crystal; symmetry; functional; result
Bi4P4Te3S3; P2/m, No. 10; AM05; volume of the unit cell (14 atoms) 356.5 Å³
CdHg2ZnTe2S2; Amm2; DFT (PBEsol); "volume of the unit cell 446.3 Å³; number of formula units Z 2"
Na11CuC12O12N12; C2, No. 5; DFT (r2SCAN); "volume of the unit cell 1018 Å³; number of atoms in the cell 96"
Ge3SSe5; P31m; vdW-DF3-opt1; "volume of the unit cell 196.6 Å³; number of atoms in the cell 9"
K5TiCl8; Cmmm; r²SCAN+U+rVV10; volume of the unit cell (28 atoms) 923.7 Å³
Ti4NbO8; Cm; r²SCAN+U+rVV10; volume of the unit cell (Z = 2) 298.0 Å³
ZrCo3B2; P6/mmm; DFT (r2SCAN); volume of the unit cell (Z = 1) 60.84 Å³
InGa2Al3As4Sb2; Cm, No. 8; DFT (r2SCAN); "volume of the unit cell 618.5 Å³; number of formula units Z 2"
CoNiAl2; P4/mmm, No. 123; DFT (PBEsol); "volume of the unit cell 45.99 Å³; number of atoms in the cell 4"
ThFeB4; P4/mmm, No. 123; DFT (r2SCAN); volume of the unit cell (Z = 1) 63.60 Å³
BaCaZnO3; Cmcm, No. 63; DFT (r2SCAN); "volume of the unit cell 378.2 Å³; number of formula units Z 4"
Hg2Cd3Se5; R3m, No. 160; DFT (PBEsol); "volume of the unit cell (hexagonal axes, 30 atoms) 857.5 Å³; volume per atom 28.58 Å³"
MgZn2Be3Te6; I-42d, No. 122; r²SCAN+rVV10; volume of the unit cell (Z = 4) 1242 Å³
Rb2AsS3; C2/m; DFT (r2SCAN); "volume of the unit cell 829.9 Å³; number of atoms in the cell 24; volume per atom 34.58 Å³"
NiCd2Zn3O6; R3, No. 146; DFT (PBEsol); "volume of the unit cell (hexagonal axes) 465.0 Å³; number of atoms in the cell 36"
hexagonal Pd2Ge; P-62m, No. 189; DFT (PBEsol); "volume of the unit cell 132.5 Å³; number of atoms in the cell 9; volume per atom 14.72 Å³"
KLiUSe3; Cmcm; r²SCAN+rVV10; volume of the unit cell (Z = 4) 643.2 Å³
C5FeO5; C2/c, No. 15; r²SCAN+D3(BJ); "volume of the unit cell 661.8 Å³; number of atoms in the cell 44"
LaRuI; P63/mmc, No. 194; r²SCAN+rVV10; "volume of the unit cell (12 atoms) 378.0 Å³; volume per atom 31.50 Å³"
Ti3Fe2In; P4/mmm, No. 123; DFT (PBEsol); "volume of the unit cell 86.96 Å³; number of formula units Z 1"
SnS2; Ibam, No. 72; r²SCAN+D3(BJ); "volume of the unit cell (12 atoms) 348.1 Å³; volume per atom 29.01 Å³"
CsSi3P3; P2/m, No. 10; r²SCAN+rVV10; "volume of the unit cell 370.0 Å³; number of atoms in the cell 14"
KCN; Pmmn; hybrid DFT (HSE06); volume of the unit cell (Z = 2) 138.8 Å³
In6PAs5; Pm; DFT (r2SCAN); "volume of the unit cell 336.2 Å³; number of atoms in the cell 12"
Cs5B2C4; C2221, No. 20; r²SCAN+rVV10; "volume of the unit cell (Z = 4) 2027 Å³; volume per atom 46.06 Å³"
Mg3HfAu4; P4/mmm, No. 123; DFT (PBEsol); volume of the unit cell (8 atoms) 141.7 Å³
BaSiO3; P212121; DFT (PBEsol); volume of the unit cell (20 atoms) 315.9 Å³
K2BaO2; P-3m1, No. 164; DFT (PBEsol); "volume of the unit cell 105.9 Å³; number of formula units Z 1"
Na2MnOsO6; I4/m, No. 87; r²SCAN+U; volume of the unit cell (20 atoms) 218.2 Å³
ErTlSe2; R-3m, No. 166; DFT (r2SCAN); volume of the unit cell (hexagonal axes, 12 atoms) 344.0 Å³
Rb2AgBiCl6; Fm-3m; DFT (PBEsol); "volume of the unit cell 1198 Å³; number of formula units Z 4"
Cu2TaN2Br; P-6m2, No. 187; SevenNet-l3i5 (machine-learned potential); volume of the unit cell (Z = 1) 79.97 Å³